Calculated properties

At the PBEsol level, RbK2Cl3 (space group Immm) shows a unit cell volume (Z = 2) of 380.2 Å³.